Computed values

| formula | symmetry | functional | remark | result |
|---|---|---|---|---|
| InAl3O6 | P2_1/m | r²SCAN | - | total magnetic moment per formula unit 0.00 μB |
| Na2Fe3PdO6 | R-3m | PBE+U | another spin order may be lower | net magnetic moment 4.00 μB per formula unit |